Simulation summary

compound & symmetry & case & method & remark & surface formation energy [J/m2] \\
\hline
antimony selenoiodide & Pnma & (201) slab & r²SCAN+rVV10 & - & 0.22 \\
BiAg$_2$O$_3$ & Pnn2 & (112) slab & r²SCAN+rVV10 & may be polar & 0.86 \\
RhCo2 & P4/nmm & (100) surface, 5.2 Å film & PET-OMat-S (machine-learned potential) & - & 2.33 \\
PtCeSi & I4$_1$md & (100) slab, 8.1 Å thick film & DFT (PBEsol) & - & 1.60 \\
Hf$_2$Y$_2$N$_3$ & C2/m & (001) slab & r²SCAN+rVV10 & - & 2.04 \\
IrCr & Pmma & (100) slab, 12.5 Å thick film & SevenNet-l3i5 (machine-learned potential) & - & 2.74 \\
Y$_6$BSe$_3$S$_2$ & C2/m & (010) slab, 5.9 Å thick film & rev-vdW-DF2 & doubtful: it includes the strain energy of another functional's geometry & 1.14 \\
Mo$_4$ThK$_4$O$_{16}$ & I4$_1$/a & (101) slab, top layer O (out of KO), then K (out of KMo), Mo (out of KMo), 2 O, O, O, K (out of KO) and 2 O & r2SCAN meta-GGA & - & 0.34 \\
NiGeO$_3$ & R-3 & (0001) slab, 13.6 Å thick film & rigid-ion Morse (force field) & - & 1.24 \\
In$_4$LaCa$_3$ & R-3m & (11-20) slab & r²SCAN+rVV10 & - & 0.83 \\
Ga$_4$PtY & Cmcm & (110) slab, 4.1 Å thick film & GAM & doubtful: it includes the strain energy of another functional's geometry & 1.03 \\
V$_2$NiS$_4$ & C2/m & (40-1) slab, top layer S, then V & r2SCAN meta-GGA & - & 0.62 \\
sinoite (disilicon dinitride oxide) & - & (110) slab & r²SCAN+rVV10 & - & 2.17 \\
ferroelectric perovskite cadmium titanate & Pna2$_1$ & (111) slab & r2SCAN meta-GGA & - & 1.24 \\
Tc$_3$Ge & P6$_3$/mmc & (10-10) slab & r2SCAN meta-GGA & - & 1.50 \\
V$_2$B & I4/mcm & (211) slab & r2SCAN meta-GGA & - & 3.46 \\